{"compound": "rhombohedral ZnScSe2", "space_group": "R-3m", "method": "PET-OMat-S (machine-learned potential)", "lowest zone-center optical phonon frequency (negative if imaginary) [1/cm]": 74.11}
{"compound": "HfTi2Re", "space_group": "Immm", "method": "r2SCAN", "lowest zone-center optical phonon frequency (negative if imaginary) [1/cm]": 105.1}